CsKSn2O3 (space group R-3m) | r2SCAN+rVV10 shifted to the HSE06 gap | index of refraction at 589 nm for light polarized perpendicular to the c-axis 2.38 | real part of the refractive index for E ∥ c at 589 nm 2.19
RhIrCa$_2$O$_6$ (space group C2/m) | GGA-PBEsol | density of states N(E) averaged over approximately E$_F$ ± 0.4 eV 0.559 states/eV per atom | spin polarization ratio near the Fermi energy -2.00 % | largest on-site spin moment 0.088 Bohr magnetons | alloy formation enthalpy from the Cmcm parent compounds CaIrO$_3$ and CaRhO$_3$ -7.081 meV per atom
Sr$_5$Sb$_2$OS (space group P4/mmm) | r2SCAN+rVV10 | 5s orbital population per Sb atom (occupied states) 1.8 | Sb 5s-band center vs. VBM (occupied states) -8.12 eV | 5p orbital population per Sb atom (occupied states) 5.0 | Sb 5p-band center vs. VBM (occupied states) -1.23 eV | 2p orbital population per O atom (occupied states) 5.4 | O 2p-band center vs. VBM (occupied states) -3.20 eV
Fm-3m Au(110) on Cmcm BaPdS2(110) | r2SCAN+rVV10 (remark: this method failed a lab check: work of separation) | work of separation (WoS) 0.858 J/m^2
YbAs$_2$O$_6$ (space group P-31m) | r²SCAN | ρλ along the worst axis 116 ×10⁻¹⁶ Ω m²
CuMoP$_2$ (space group P6$_3$/mmc) | r²SCAN | unscreened free-electron (Drude) plasma energy 4.04 eV | minimum Drude plasma frequency over polarization directions 3.41 eV | position of the lowest plasmon resonance 20.60 eV | fraction of incident sunlight absorbed by an opaque specimen 50 % | daylight transmittance of a 10 nm film 23 % | hyperbolic window width 0.00 eV
kesterite-type SnZnCu$_2$Se$_4$, external pressure of 6 GPa | GW (G₀W₀@r2SCAN) | theoretical band gap E$_g$ 0.50 eV [experimental value: SnZnCu2Se4 (kesterite, I-4) at ambient pressure: band gap 1.0 eV (approximate value)]
tetragonal TiSrO$_3$, diffusion of the Cl$_{\mathrm{O}}$-v$_{\mathrm{O}}$ complex, triply positive | HSE (remark: The guest and the vacancy have formal charges of one sign, so they may repel, and be kept together only by the definition; this method missed its lab check) | 3D migration barrier 0.56 eV
RbCs$_3$OI$_2$ (space group Immm), +2% equibiaxial strain in (001) | HSE | V/N 47.7 A^3/atom
Eu$_2$AsI (space group R-3m) | r2SCAN+rVV10 | ρλ along the worst axis 222 ×10⁻¹⁶ Ω m² | charge-current spin polarization P$_j$ 100 %
GaZnY$_2$ (space group Fm-3m) | r²SCAN | shortest Y–Ga distance 3.08 angstrom | shortest Y–Zn distance 3.08 angstrom
Zn$_3$CuBa$_3$ (space group C2/m) | r²SCAN | V/N 30.8 A^3/atom